Within PET-MAD-S 1.6 (machine-learned potential), ordered TaW$_{0.8}$Mo$_{0.2}$ (P4/mmm) (uniaxially strained by -3% along [110]) is found to have an energy relative to the unstrained cell of 8.659 meV/atom and a uniaxial stress, positive in tension of -5.424 GPa.

Within revPBE, EuSe2 (I4/mcm) is found to have a spin moment of Eu of 6.77 μB.

Within r²SCAN+rVV10, C$_{10}$H$_{11}$Br$_{3}$N$_{4}$NiO (P-1) is found to have a magnetic moment of 0.07 μB/atom.

Within r2SCAN meta-GGA, UAg$_{2}$Tl$_{2}$S$_{4}$ (C2/m) (for T = 300 K) is found to have a lattice thermal conductivity within one 100 nm grain (a) of 0.30 W/(m K), a lattice thermal conductivity within one 100 nm grain (b) of 0.54 W/(m K) and a lattice thermal conductivity within one 100 nm grain (c) of 0.38 W/(m K).

Within revPBE, rutile chromium dioxide is found to have a longitudinal speed of sound of 8.83 km/s, a transverse speed of sound of 4.92 km/s and a Debye temperature of 749 K.

TiNbRhAu (P4mm) was studied in r2SCAN meta-GGA, where its magnetisation equals 0.11 T and its spin polarisation at Fermi level equals 24 %.

Within r2SCAN meta-GGA, ZnRh$_{2}$Ta (Fm-3m) is found to have an interband ε2 (3 eV) of 22 and an interband ε2 (5 eV) of 14.

Within HSE06 hybrid DFT, spinel Rh$_{2}$MgO$_{4}$ is found to have a computed least direct gap of 3.10 eV.

Within MACE-MPA-0 (machine-learned potential), Heusler SnPd$_{2}$Hf (Fm-3m) is found to have a bulk modulus of 146 GPa.

Within r²SCAN shifted to the HSE06 gap, KTlGeF6 (P312) is found to have an onset of direct absorption at 1 per μm of 6.47 eV, a computed onset above band gap of 0.15 eV, an onset of direct absorption at 10 per μm of 6.83 eV, a direct absorption at 589 nm of 0.00 per μm and an efficiency of an ideal solar cell 0.5 μm thick by direct absorption of 0.0 %.

Within r²SCAN with HSE06 band edges, a Ga vacancy defect in magnesium gallate (P4$_{1}$22) (Wyckoff position 4b at (0.5, 0.24, 0)) is found to have a unpaired electrons (charge -2) of 1 and a unpaired electrons (charge -3) of 0.00.

Al$_{2}$Au$_{5}$Cu$_{5}$ (C2/m) was studied in r2SCAN meta-GGA, where its field gradient Vzz (Al) equals -0.78 ×10²¹ V/m², its field gradient's asymmetry (Al) equals 0.53, its quadrupole coupling size (Al) equals 2.75 MHz and its highest NQR line (Al) equals 0.786 MHz.

hexagonal yttrium disilicide (uniaxially strained by +2.4% along [1-100]) was studied in HSE06 hybrid DFT, where its lowest optical phonon at the zone centre (negative if imaginary) equals 104.9 cm⁻¹.

The Ge self-interstitial in tetragonal garnet calcium metagermanate was studied in DD-RSH-CAM (remark: further charges may be stable), where its transition level above valence band (+4/+2) equals 3.82 eV, its transition level below conduction band (+4/+2) equals 2.58 eV, its transition level above valence band (+2/0) equals 5.11 eV and its transition level below conduction band (+2/0) equals 1.29 eV.

Within r²SCAN+rVV10, the (103) surface of CuIn2AsSe2 (I-4m2) (ending in CuIn2 over Se) is found to have a work function of 4.39 eV.

Sc5Ir4Zn (P4/mmm) was studied in r2SCAN meta-GGA, where its resistivity times mean free path along worst axis equals 26.1 ×10⁻¹⁶ Ω m².